Computed values

- LaFe<sub>2</sub>Si<sub>2</sub> (#139): r2SCAN meta-GGA log-log slope of magnetic moment versus volume 1.18, bulk modulus 98.9 GPa
- In<sub>2</sub>CrF<sub>5</sub> (#2): r2SCAN+U log-log slope of magnetic moment versus volume -0.01
- NiPt (#129): r2SCAN meta-GGA log-log slope of magnetic moment versus volume 0.79, bulk modulus 236 GPa
- Fe<sub>2</sub>Ni<sub>2</sub>Pd<sub>3</sub> (#12): r2SCAN meta-GGA log-log slope of magnetic moment versus volume 0.35, bulk modulus 183 GPa
- TiNb<sub>3</sub>S<sub>6</sub> (#182): r2SCAN meta-GGA log-log slope of magnetic moment versus volume 0.70, bulk modulus 95.5 GPa
- Fe2As3Se (Pm): r2SCAN meta-GGA log-log slope of magnetic moment versus volume 4.71, bulk modulus 99.7 GPa
- Sc3GaO (P63/mmc): r2SCAN meta-GGA log-log slope of magnetic moment versus volume 2.30, bulk modulus 94.5 GPa
- Zr<sub>3</sub>MnAl<sub>3</sub>Ge<sub>2</sub> (#189): r2SCAN meta-GGA log-log slope of magnetic moment versus volume 3.78, bulk modulus 122 GPa
- BaLaMnS<sub>4</sub> (#63): r2SCAN meta-GGA log-log slope of magnetic moment versus volume 0.30, bulk modulus 66.7 GPa
- Mg<sub>2</sub>RuPt<sub>9</sub> (#123): r2SCAN meta-GGA log-log slope of magnetic moment versus volume 2.36, bulk modulus 219 GPa
- La<sub>6</sub>InSi<sub>2</sub> (#71): r2SCAN meta-GGA log-log slope of magnetic moment versus volume -2.09, bulk modulus 42.1 GPa
- MnPd8Te2 (C2/m): r2SCAN meta-GGA log-log slope of magnetic moment versus volume 0.19, bulk modulus 97.3 GPa